Simulation summary

With MACE-MPA-0 (machine-learned potential), we obtain for Sr4Ir2O9 (strontium iridium oxide) in P-3m1 a cell volume (Z = 1) of 225.0 Å³.

Calculations on In5P2As3 in R3m with GFN1-xTB (tight binding) yield a cell volume (hexagonal axes) of 822.1 Å³ and a number of atoms in the cell of 30.

Calculations on the U-Rh-Ga compound URhGa5 in P4/mmm with DFT-PBEsol yield a cell volume (7 atoms) of 121.3 Å³.

Calculations on LaRu4Sb12 (lanthanum ruthenium antimonide) in Im-3 with HSE06+D3 yield a cell volume of 761.9 Å³ and a number of atoms in the cell of 34.